Simulation summary

| crystal | space group | theory | unscreened intraband plasma energy [eV] | lowest principal unscreened plasma frequency [eV] | energy of the lowest plasmon mode [eV] | plasmonic FOM (−Re ε/Im ε) at 633 nm | fraction of incident sunlight absorbed by an opaque specimen [%] | visible light transmission (VLT) through a 10 nm film [%] |
|---|---|---|---|---|---|---|---|---|
| Sc2Mg2CuAuZn2 | P-4m2, #115 | r²SCAN | 5.14 | 5.00 | 12.75 | 0.63 | 38 | 47 |